Computed values

crystal, symmetry, functional, remark, result
Pa4VO10, R-3m, r2SCAN, -, unit cell volume (hexagonal axes) 571.0 Å³; number of atoms in the cell 45
Li2ScGaTe4, I-4, vdW-DF3-opt1, -, unit cell volume (Z = 2) 499.5 Å³; volume per atom 31.22 Å³
Ta5Cr4, "I4/mmm, #139", PBEsol, -, unit cell volume (Z = 2) 266.1 Å³
CsHgPaBr6, "P-31c, #163", r2SCAN+rVV10, -, unit cell volume (18 atoms) 729.7 Å³; volume per atom 40.54 Å³
HgSiO3, "R32, #155", r2SCAN, -, unit cell volume (hexagonal axes) 320.6 Å³; number of formula units Z 6
rock-salt zinc telluride, "Fm-3m, #225", LDA, -, unit cell volume 173.6 Å³; number of atoms in the cell 8; volume per atom 21.71 Å³
PdZnIn4, "P4/mmm, #123", PET-OMat-S (machine-learned potential), -, unit cell volume 141.3 Å³; number of atoms in the cell 6
CaMgAu, "Pnma, #62", r2SCAN, -, unit cell volume 282.1 Å³; number of atoms in the cell 12
Ba2SbNbTe6, "P-3m1, #164", PET-OMAD-S+D3(BJ) (machine-learned potential), -, unit cell volume 312.9 Å³; number of atoms in the cell 10; volume per atom 31.29 Å³
W2Nb4C5Si, "P3m1, #156", r2SCAN, -, unit cell volume (12 atoms) 143.0 Å³; volume per atom 11.91 Å³
Ti2RhPtCuAgAl2, "I-4, #82", r2SCAN, -, unit cell volume 471.2 Å³; number of formula units Z 4
Na2BeSe2, "Ibam, #72", r2SCAN, -, unit cell volume 421.2 Å³; number of atoms in the cell 20
Na5UO6, "C2/m, #12", r2SCAN, -, unit cell volume (24 atoms) 312.2 Å³
Rh4Co, "R-3m, #166", PET-OMat-S (machine-learned potential), -, "unit cell volume (hexagonal axes, 15 atoms) 203.1 Å³"
Ba2Ag5BiSe6, "C2/m, #12", r2SCAN, -, unit cell volume (Z = 2) 735.4 Å³; volume per atom 26.26 Å³
Nb3Fe, "Fm-3m, #225", HISS, "doubtful: a missing or small moment may come from starting with too little spin, or none", unit cell volume 252.9 Å³; number of formula units Z 4